r2SCAN gives K2CuF4 (space group Cmce) a magnetic moment at the Cu site of 0.76 μB.

r2SCAN gives orthorhombic AlGa2Ir2FeTi3 (space group No. 38) a magnetic moment at the Fe site of 2.19 μB.

r2SCAN gives cubic CoMnNbTi (space group No. 216) a magnetic moment at the Ti site of -0.13 μB, a magnetic moment at the Nb site of -0.05 μB, a magnetic moment at the Mn site of 0.18 μB and a magnetic moment at the Co site of 1.39 μB.

r2SCAN predicts that rhombohedral CuPtBa6 (space group No. 148) has a magnetic moment at the Cu site of -0.03 μB.

r2SCAN gives tetragonal NiFe2W (space group No. 123) a magnetic moment at the W site of -0.63 μB, a magnetic moment at the Fe site of 1.73 μB and a magnetic moment at the Ni site of -0.40 μB.

r2SCAN+rVV10 gives K3Ce3InSe8 (space group R-3m) a magnetic moment at the Ce site of 0.73 μB.

r2SCAN+rVV10 predicts that cubic GdRbFr2Cl6 (space group No. 225) has a magnetic moment at the Gd site of 6.94 μB.

r2SCAN gives orthorhombic U2NiKS4 (space group No. 63) a magnetic moment at the Ni site of -0.31 μB and a magnetic moment at the U site of 2.25 μB.

r2SCAN+rVV10 predicts that monoclinic Cu2TlCs2Cl6 (space group No. 12) has a magnetic moment at the Cu site of 0.32 μB.

r2SCAN+rVV10 predicts that Cs2CmBr6 (space group P-3m1) has a Cm magnetic moment of 6.54 μB and a magnetic moment at the Br site of -0.11 μB.

r2SCAN predicts that FeRh4Pt5 (space group Pmmm) has a magnetic moment at the Fe site of 3.41 μB.

r2SCAN predicts that tetragonal Rh6FeCr (space group No. 123) has a magnetic moment at the Cr site of -2.64 μB and a magnetic moment at the Fe site of 3.34 μB.

r2SCAN gives Fe2PdPt6 (space group C2/m) a magnetic moment at the Fe site of 3.50 μB and a magnetic moment at the Pd site of 0.27 μB.

r2SCAN+rVV10 gives rhombohedral EuCs4Cl6 (space group No. 167) a magnetic moment at the Eu site of 6.86 μB.

r2SCAN+U+rVV10 gives monoclinic InFeCsCl6 (space group No. 5) a magnetic moment at the Fe site of 3.62 μB.

r2SCAN predicts that tetragonal Sn2La5As (space group No. 140) has a magnetic moment at the Sn site of -0.04 μB and a magnetic moment at the As site of -0.03 μB.

r2SCAN gives cubic NiFeZrSc (space group No. 216) a magnetic moment at the Sc site of -0.21 μB, a magnetic moment at the Zr site of -0.25 μB, a magnetic moment at the Fe site of 1.54 μB and a magnetic moment at the Ni site of 0.56 μB.

r2SCAN+rVV10 predicts that monoclinic VNp2K3Se6 (space group No. 12) has a magnetic moment at the V site of 2.47 μB.

r2SCAN predicts that orthorhombic VUSe3 (space group No. 62) has a magnetic moment at the U site of 2.25 μB and a magnetic moment at the V site of 2.26 μB.

r2SCAN gives YMnRuSi2 (space group I-4m2) a magnetic moment at the Y site of -0.08 μB, a magnetic moment at the Mn site of 2.99 μB and a magnetic moment at the Si site of -0.06 μB.

r2SCAN predicts that tetragonal SnNbY (space group No. 129) has a magnetic moment at the Y site of 0.21 μB and a magnetic moment at the Nb site of 0.08 μB.

r2SCAN+rVV10 predicts that monoclinic V2UK3Se6 (space group No. 12) has a magnetic moment at the U site of 1.91 μB and a magnetic moment at the V site of 2.33 μB.

r2SCAN+U predicts that monoclinic PtCuO4 (space group No. 14) has a magnetic moment at the Cu site of 0.94 μB and a magnetic moment at the Pt site of 0.32 μB.

r2SCAN predicts that V2Mn3Al (space group Cmmm) has a magnetic moment at the V site of -2.07 μB and a magnetic moment at the Al site of -0.10 μB.